monoclinic zirconium dioxide (space group P2$_1$/c), Al–Ge defect pair (Al$_\text{Zr}$–Ge$_\text{Zr}$) by DFT (r2SCAN) -> binding energy (energy cost of separating the pair) for Al$_\text{Zr}^{0}$ + Ge$_\text{Zr}^{0}$ → (Al$_\text{Zr}$-Ge$_\text{Zr}$)$^{0}$ 0.38 eV, binding energy (energy cost of separating the pair) for Al$_\text{Zr}^{-}$ + Ge$_\text{Zr}^{0}$ → (Al$_\text{Zr}$-Ge$_\text{Zr}$)$^{-}$ 0.25 eV, binding energy (energy cost of separating the pair) for Al$_\text{Zr}^{-}$ + Ge$_\text{Zr}^{2-}$ → (Al$_\text{Zr}$-Ge$_\text{Zr}$)$^{3-}$ 0.05 eV
BaCaNi2Si2 (space group P4mm) by hybrid DFT (HSE06) (remark: doubtful: it includes the strain energy of another functional's geometry) -> formation energy per atom -0.5 eV atom⁻¹
CaBiTaO5 (space group Pbca) by r2SCAN shifted to the HSE06 gap -> long-wavelength refractive index 2.09, ε$_{inf}$ 4.39, optical constant n at 589 nm 2.15, long-wavelength Δn 0.017, birefringence Δn at 589 nm 0.021, Abbe number 27
ZrFeIn$_5$ (space group P4/mmm) by r2SCAN + spin-orbit coupling -> orbital magnetic moment of iron with spins along c 0.065 μ_B, Fe orbital moment for magnetization along the a axis 0.082 μ_B
Ge$_2$SiS$_4$ (space group P2$_1$/c), Ge/Si site exchange, charge: 0 by r2SCAN+rVV10 -> swap energy ΔE$_{swap}$ for two nearby atoms 1.65 eV
Tb$_2$Mo$_3$Si$_4$ (space group P2$_1$/c) by DFT (r2SCAN) -> Tb-5d N(E$_F$) per eV per Tb atom 0.22, Mo-4d N(E$_F$) per eV per Mo atom 0.71, Si-3p N(E$_F$) per eV per Si atom 0.076
Sr2Ag2CoO2S2 (space group I4/mmm) by DFT (PBEsol) -> wavenumber of the lowest-lying optical phonon at the Brillouin zone centre (negative if imaginary) 33.11 1/cm
Sr0.5Pb0.5HfO3/BaZr0.25Hf0.75O3 on BaZr0.25Hf0.75O3(001) by a dielectric-dependent hybrid + spin-orbit coupling (remark: this method failed a lab check: barrier for electrons) -> conduction band step from Sr$_{0.5}$Pb$_{0.5}$HfO$_3$ to BaZr$_{0.25}$Hf$_{0.75}$O$_3$ 0.157 eV
Ca$_2$SeS (space group R$\bar{3}$m), at 300 K by DFT (r2SCAN) -> phonon frequency below which 50% of the heat is carried 87 1/cm, phonon frequency below which 90% of the heat is carried 172 1/cm
Rh$_2$Ag (space group P$\bar{3}$m1) by hybrid DFT (HSE06) -> formation energy per atom 0.2 eV atom⁻¹
B2 nickel monoaluminide (space group Pm$\bar{3}$m), dilute solid solution of phosphorus by DFT (r2SCAN) (remark: it replaces Al) -> dissolution enthalpy under solute-saturated conditions 0.89 eV, solute-induced volume change -1.9 Å³ per solute atom
DyMn$_2$GeSi (space group I4mm) by hybrid DFT (HSE06) -> theoretical E$_g$ 0.0 eV
AsAt$_3$ (space group R$\bar{3}$) by PET-MAD-S 1.6+D3(BJ) (machine-learned potential) (remark: without LO-TO splitting) -> highest optical phonon frequency at Γ 191 1/cm
Ta5Mo4Rh (space group P4/mmm) by DFT (r2SCAN) -> interband contribution to ε$_2$ at 0.5 eV 122, interband contribution to ε$_2$ at 0.75 eV 69, interband contribution to ε$_2$ at 1 eV 58, interband contribution to ε$_2$ at 1.25 eV 38, interband contribution to ε$_2$ at 1.5 eV 31, interband contribution to ε$_2$ at 2 eV 24
CsBa$_2$SnS$_4$Cl (space group I4/mcm), at 600 K by r2SCAN+rVV10 -> phonon thermal conductivity in the a direction inside one 100 nm grain 0.50 W/mK, b-axis κ$_{ph}$ within one 100 nm crystallite 0.50 W/mK, intragrain lattice thermal conductivity along c for a grain size of 100 nm 0.73 W/mK
BN (space group F-43m), Mg on B's site next to a vacancy of B by hybrid DFT (HSE06) (remark: Mg_B–v_B can rearrange into a lower defect; another spin is within 0.1 eV) -> net spin moment at charge -1 1 μ_B, net spin moment at charge -2 0 μ_B